Calculated properties

At the MACE-MPA-0 (machine-learned potential) level, Co₃Pd (C2/m) shows a unit cell volume of 195.4 Å³ and a number of atoms in the cell of 16. According to r²SCAN+rVV10, NbW₂MoS₈ (P6̄m2) has a unit cell volume (Z = 1) of 221.2 Å³. According to r²SCAN, CsNaBi₂Ti₄O₁₂ (Amm2) has a unit cell volume of 556.4 Å³ and a number of formula units Z of 2. At the r²SCAN level, ScMg₃Rh₄ (R3̄m) shows a unit cell volume (hexagonal axes, Z = 3) of 363.4 Å³ and a volume per atom of 15.14 Å³. According to r²SCAN, HfZrTa₂V₄Ge₄ (I4mm) has a unit cell volume of 379.9 Å³, a number of formula units Z of 2 and a volume per atom of 15.83 Å³. According to PBEsol0, MgBeSi2P4 (I-4) has a unit cell volume (Z = 2) of 293.7 Å³ and a volume per atom of 18.36 Å³. According to r²SCAN+rVV10, TlF (thallium(I) fluoride) (Cmcm) has a unit cell volume (Z = 4) of 174.0 Å³. At the PBEsol level, Cd₃Sn₂SeTe₄ (I4mm) shows a unit cell volume of 554.1 Å³ and a number of atoms in the cell of 20.